Simulation summary

crystal; symmetry; functional; remark; result
Mn2FeGa; P4/mmm; AM05; -; "unit-cell volume 46.21 Å³; number of atoms in the cell 4"
cubic Ca6BiSiN2; Fm-3m; PET-OMat-S (machine-learned potential); -; "unit cell volume 918.1 Å³; number of formula units Z 4"
hexagonal hafnium(IV) carbide; P63mc; PET-OMAD-S (machine-learned potential); -; conventional cell volume (16 atoms) 248.9 Å³
tetragonal Li2CdSiTe4; I-4; r²SCAN; -; "unit-cell volume 498.2 Å³; number of formula units Z 2"
orthorhombic Nb3Mn2FeB3; Cmcm; r²SCAN; -; "cell volume 436.7 Å³; number of formula units Z 4"
monoclinic GaInAsSb; C2/m; PET-OMAD-S (machine-learned potential); -; "unit cell volume 180.0 Å³; number of formula units Z 2"
hexagonal Ru7Rh; P-6m2; vdW-DF2; -; "unit cell volume (8 atoms) 119.2 Å³; volume per atom 14.90 Å³"
Mg2InRu3Co6C3; C2/m; PBEsol; -; "cell volume V (Z = 2) 343.6 Å³; volume per atom 11.45 Å³"
tetragonal KCa4Sb3; P4/mmm; MACE-MPA-0 (machine-learned potential); -; "cell volume 307.8 Å³; number of atoms in the cell 8"
orthorhombic AgPaSe3; Cmcm; r2SCAN+D4; -; "unit cell volume 480.0 Å³; number of formula units Z 4"
tetragonal EuPd2Si2; I4/mmm; r2SCAN0; -; volume of the conventional unit cell (10 atoms) 179.0 Å³
monoclinic tellurium; C2/m; MACE-MPA-0 (machine-learned potential); doubtful: it relaxed to a cell whose proportions differ from the given one's by over 8%; "volume of the conventional unit cell 195.7 Å³; number of atoms in the cell 6; volume per atom 32.62 Å³"
rhombohedral ordered Si3.5Ge0.5C3; R3m; GFN1-xTB (tight binding); -; "unit-cell volume (hexagonal axes) 547.9 Å³; number of atoms in the cell 42"
orthorhombic U4BeSi3; Pmmn; r²SCAN; -; "unit cell volume (16 atoms) 284.5 Å³; volume per atom 17.78 Å³"
tungsten aluminium boride MAB phase; -; r²SCAN; -; unit cell volume (Z = 4) 138.4 Å³
rhombohedral H3SBr; R3m; HSE06+D3; -; "cell volume V (hexagonal axes, Z = 3) 236.8 Å³; volume per atom 15.79 Å³"